monoclinic ordered In₀.₁₂₅Al₀.₈₇₅N (space group Cm), missing N atom (v_{N}), 4b site (0.03, 0.27, 0.19) by DD-RSH-CAM (remark: further charges may be stable) → zero-phonon energy for electron capture at a centre of charge +2 4.32 eV, reorganization energy for electron capture by the q = +2 defect 0.93 eV, average phonon energy for electron capture in charge state +2 53 meV, Huang–Rhys factor (lower bound) for electron capture in the +2 charge state 17.6, classical NMP barrier (e⁻ capture, initial charge state +2) 3.07 eV, PL peak position for radiative electron capture by the +2 charge state 3.38 eV
orthorhombic ordered Cd₀.₂₅Zn₀.₇₅Se (space group Amm2), antisite Se on the Zn sublattice (Se_{Zn}), 4e site (0.5, 0.25, 0.25) by r2SCAN+rVV10 with HSE06 band edges (remark: further charges may be stable) → ZPL position for hole capture by a center of charge -2 1.52 eV, lattice reorganization energy λ (h⁺ capture, initial q = -2) 0.39 eV, mean energy of the phonons coupled to hole capture by a centre of charge -2 17 meV, lower limit on the Huang–Rhys factor for hole capture by a center of charge -2 23.4, classical NMP hole-capture barrier (initial charge state -2) 0.82 eV, PL peak position for radiative hole capture by the -2 charge state 1.13 eV
Hf3TiO8 (space group P-1), Ti vacancy by r2SCAN with HSE06 band edges (remark: further charges may be stable) → zero-phonon energy for electron capture at a centre of charge -3 2.61 eV, reorganization energy for electron capture by the q = -3 defect 1.34 eV, average phonon energy for electron capture in charge state -3 54 meV, Huang–Rhys factor (lower bound) for electron capture in the -3 charge state 24.9, classical NMP barrier (e⁻ capture, initial charge state -3) 0.30 eV, PL peak position for radiative electron capture by the -3 charge state 1.27 eV
monoclinic ordered Ca₃SbAs₀.₅P₀.₅ (space group P2₁/c), C replacing As (C_{As}) by r2SCAN+rVV10 with HSE06 band edges → zero-phonon energy for electron capture at a centre of charge 0 0.89 eV, reorganization energy for electron capture by the q = 0 defect 0.34 eV, average phonon energy for electron capture in charge state 0 25 meV, Huang–Rhys factor (lower bound) for electron capture in the 0 charge state 13.6, classical NMP barrier (e⁻ capture, initial charge state 0) 0.23 eV, PL peak position for radiative electron capture by the 0 charge state 0.56 eV
ZnAs2O4 (space group P21/c), Zn vacancy by r2SCAN+rVV10 with HSE06 band edges → zero-phonon energy for electron capture at a centre of charge -1 2.72 eV, reorganization energy for electron capture by the q = -1 defect 0.88 eV, average phonon energy for electron capture in charge state -1 69 meV, Huang–Rhys factor (lower bound) for electron capture in the -1 charge state 12.9, classical NMP barrier (e⁻ capture, initial charge state -1) 0.96 eV, PL peak position for radiative electron capture by the -1 charge state 1.84 eV
orthorhombic Sr₃GeO (space group Pnma), missing O atom (v_{O}) by r2SCAN+rVV10 with HSE06 band edges (remark: further charges may be stable) → ZPL position for hole capture by a center of charge 0 0.41 eV, lattice reorganization energy λ (h⁺ capture, initial q = 0) 0.22 eV, mean energy of the phonons coupled to hole capture by a centre of charge 0 23 meV, lower limit on the Huang–Rhys factor for hole capture by a center of charge 0 9.4, classical NMP hole-capture barrier (initial charge state 0) 0.04 eV
rhombohedral calcium tin fluoride CaSnF₆ (space group R3̄), H in an interstitial position (Hᵢ) by r2SCAN with HSE06 band edges → ZPL position for hole capture by a center of charge -1 6.13 eV, lattice reorganization energy λ (h⁺ capture, initial q = -1) 3.46 eV, PL peak position for radiative hole capture by the -1 charge state 2.67 eV, emission FWHM at 300 K for hole capture in charge state -1 1.16 eV
rutile titanium(IV) oxide, H in an interstitial position (Hᵢ) by r2SCAN with HSE06 band edges (remark: further charges may be stable) → ZPL position for hole capture by a center of charge 0 3.22 eV, lattice reorganization energy λ (h⁺ capture, initial q = 0) 0.66 eV, mean energy of the phonons coupled to hole capture by a centre of charge 0 83 meV, lower limit on the Huang–Rhys factor for hole capture by a center of charge 0 8.0, classical NMP hole-capture barrier (initial charge state 0) 2.47 eV, PL peak position for radiative hole capture by the 0 charge state 2.56 eV
wolframite-type MgMoO4 (space group P2/c), interstitial O by r2SCAN with HSE06 band edges → zero-phonon energy for electron capture at a centre of charge +1 2.39 eV, reorganization energy for electron capture by the q = +1 defect 1.28 eV, average phonon energy for electron capture in charge state +1 70 meV, Huang–Rhys factor (lower bound) for electron capture in the +1 charge state 18.3, classical NMP barrier (e⁻ capture, initial charge state +1) 0.24 eV, PL peak position for radiative electron capture by the +1 charge state 1.11 eV
cubic ordered Cd₀.₇₅Zn₀.₂₅S (space group P4̄3m), Mn replacing Zn (Mn_{Zn}) by r2SCAN with HSE06 band edges → zero-phonon energy for electron capture at a centre of charge +1 2.13 eV, reorganization energy for electron capture by the q = +1 defect 0.36 eV, average phonon energy for electron capture in charge state +1 33 meV, PL peak position for radiative electron capture by the +1 charge state 1.76 eV
orthorhombic Dy₂OS₂ (space group Pnma), missing O atom (v_{O}) by r2SCAN with HSE06 band edges (remark: further charges may be stable) → ZPL position for hole capture by a center of charge +1 2.00 eV, lattice reorganization energy λ (h⁺ capture, initial q = +1) 0.73 eV, mean energy of the phonons coupled to hole capture by a centre of charge +1 29 meV, lower limit on the Huang–Rhys factor for hole capture by a center of charge +1 24.8, classical NMP hole-capture barrier (initial charge state +1) 0.56 eV, PL peak position for radiative hole capture by the +1 charge state 1.28 eV
normal spinel magnesium aluminium oxide, missing Mg atom (v_{Mg}) by r2SCAN with HSE06 band edges → zero-phonon energy for electron capture at a centre of charge -1 4.25 eV, reorganization energy for electron capture by the q = -1 defect 1.39 eV, average phonon energy for electron capture in charge state -1 80 meV, Huang–Rhys factor (lower bound) for electron capture in the -1 charge state 17.5, classical NMP barrier (e⁻ capture, initial charge state -1) 1.47 eV, PL peak position for radiative electron capture by the -1 charge state 2.86 eV